Simulation summary

Formula, Space group, Functional, Imaginary part of the dielectric constant due to interband transitions at 3 eV, Imaginary part of the dielectric constant due to interband transitions at 5 eV
Sr2RhIrGa4, Amm2, r2SCAN, 7.1, 5.2